First-principles data

compound & symmetry & method & conventional cell volume [Å³] & number of atoms in the cell \\
\hline
Gd-211 (BaGd$_2$CuO$_5$) & No. 62 & r2SCAN+rVV10 & 502.2 & 36 \\